DFT results

| Compound | Space group | Functional | Volume of the conventional unit cell [Å³] | Number of formula units Z |
|---|---|---|---|---|
| YRuAl11 | C2/m | r2SCAN | 431.1 | 2 |